r²SCAN+D3(BJ) predicts that HfSe3 (P21/m) ((001) biaxial strain, ε = -0.5%) has a maximum distance from Hf to its first-shell neighbors of 2.862 Å and a perpendicular strain ε⊥ along the (001) normal of 0.259 %.